When BaSrBiTaO6 (Cm) is calculated with DFT-r2SCAN, the average electron effective mass is 0.63 m_0. We ran rVV10 on F<sub>4</sub>O<sub>2</sub>Os (P6<sub>1</sub>) (+1.5% biaxial strain in (0001), no Poisson relaxation) and found that its average electron effective mass is 3.70 m_0. When hexagonal AgNd3SiSe7 (P63) is calculated with r2SCAN+rVV10, the average electron effective mass is 0.85 m_0. When jeppeite (K<sub>2</sub>O<sub>13</sub>Ti<sub>6</sub>) is calculated with DFT-r2SCAN, the average electron effective mass is 7.70 m_0. When monoclinic HoNa2SbS4 (P2/m) is calculated with DFT-r2SCAN, the average electron effective mass is 0.42 m_0. When H<sub>9</sub>Na<sub>2</sub>Tc (P-62m) is calculated with DFT-r2SCAN, the average electron effective mass is 2.90 m_0. We ran DFT-r2SCAN on Li<sub>7</sub>NpO<sub>6</sub> (R3) and found that its average electron effective mass is 28.00 m_0. We ran DFT-HSE06 on Ba4SSe3 (R-3m) and found that its average electron effective mass is 0.41 m_0.